Calculated properties

Compound; Symmetry; Method; Result
BeCd4S5; #82; PET-OMAD-S+D3(BJ) (machine-learned potential); "unit cell volume 429.0 Å³; number of formula units Z 2"
PbI2; #129; rev-vdW-DF2; cell volume (Z = 2) 230.6 Å³
Ba2SnPbOs2O12; #5; SevenNet-0 (machine-learned potential); "unit cell volume 615.2 Å³; number of formula units Z 2"
Ag12SnTe7; #148; r2SCAN+rVV10; unit cell volume (hexagonal axes, 60 atoms) 1453 Å³
L21 TiCu2Al; -; SCAN; volume of the unit cell (16 atoms) 212.1 Å³
BaCaAsH; #186; PBEsol; unit-cell volume (Z = 2) 216.8 Å³
Ga4Te3SSe2; #1; PBEsol; unit cell volume (10 atoms) 272.9 Å³
VNiGa; I4mm; HSE06; conventional cell volume (6 atoms) 74.03 Å³
VPbO2; #166; r2SCAN+rVV10; "unit cell volume (hexagonal axes, Z = 3) 172.0 Å³; volume per atom 14.33 Å³"
TeS3; #167; PBEsol; unit-cell volume (hexagonal axes, Z = 6) 481.1 Å³
Hf3ZrN4; #194; r2SCAN; "cell volume V 187.7 Å³; number of atoms in the cell 16"
ZrAu2; #139; PBE; "cell volume 114.8 Å³; number of atoms in the cell 6"